Cs1 Hg1 Sb1 [No. 194] by SevenNet-l3i5+D3(BJ) (machine-learned potential) -> bulk modulus B0 23 GPa
VFeSb [F-43m] by r²SCAN -> formation energy per atom -0.12 eV per atom